Calculated properties

| Compound | Space group | Case | Theory | Result |
|---|---|---|---|---|
| triclinic ordered Si0.625Ge0.375 | P1 | - | MACE-MPA-0 (machine-learned potential) | lowest Γ-point phonon frequency excluding acoustic modes (imaginary reported as negative) 95.67 1/cm |
| hexagonal Ti4ZnC2S | P-6m2 | - | SevenNet-0 (machine-learned potential) | lowest Γ-point phonon frequency excluding acoustic modes (imaginary reported as negative) 77.66 1/cm |
| rhombohedral ordered GaAs0.8Sb0.2 | R3m | at 3 GPa | PET-OMAD-S (machine-learned potential) | lowest Γ-point phonon frequency excluding acoustic modes (imaginary reported as negative) 36.44 1/cm |
| antiperovskite Sc3InN | - | - | PET-MAD-S 1.6 (machine-learned potential) | lowest Γ-point phonon frequency excluding acoustic modes (imaginary reported as negative) 149.2 1/cm |
| tetragonal Cr4Mg | I4/m | - | MACE-MPA-0 (machine-learned potential) | lowest Γ-point phonon frequency excluding acoustic modes (imaginary reported as negative) 97.49 1/cm |
| tetragonal BaAu2Ga2 | I4/mmm | +0.75% uniaxial deformation along [001] | HSE12 | lowest Γ-point phonon frequency excluding acoustic modes (imaginary reported as negative) 55.15 1/cm |
| CdI2-type hafnium(IV) selenide | - | (0001) biaxial strain, ε = -2.4% | rVV10 | lowest Γ-point phonon frequency excluding acoustic modes (imaginary reported as negative) 82.73 1/cm; orientation-averaged phonon thermal conductivity at room temperature 7.371 W m-1 K-1; lattice thermal conductivity perpendicular to the c axis at room temperature 10.18 W m-1 K-1; directionally averaged lattice thermal conductivity at room temperature without isotope scattering 7.449 W m-1 K-1 |
| rhombohedral Ca2AuO2Br | R-3m | - | r²SCAN | lowest Γ-point phonon frequency excluding acoustic modes (imaginary reported as negative) 71.82 1/cm; average high-frequency dielectric constant 4.033; orientationally averaged refractive index in the long-wavelength limit 2.008; signed birefringence (nε − nω) -0.040 |
| tetragonal La2InCd | P4/mmm | - | PET-OMat-S (machine-learned potential) | lowest Γ-point phonon frequency excluding acoustic modes (imaginary reported as negative) 72.16 1/cm |
| triclinic CuNb2S5O | P1 | +1.5% uniaxial deformation along [010] | r²SCAN | lowest Γ-point phonon frequency excluding acoustic modes (imaginary reported as negative) 87.25 1/cm |
| monoclinic Sb4S5 | P2_1 | at 1 GPa | r2SCAN+D3(BJ) | lowest Γ-point phonon frequency excluding acoustic modes (imaginary reported as negative) 27.71 1/cm |
| tetragonal Cu2ZnCl4 | P-42m | fixed Cu2ZnBr4 cell | GFN1-xTB (tight binding) | lowest Γ-point phonon frequency excluding acoustic modes (imaginary reported as negative) 77.91 1/cm |